Simulation summary

When TiVCrB2 (P4_2/mnm) is calculated with r²SCAN, the magnetic moment is 0.00 μB per formula unit.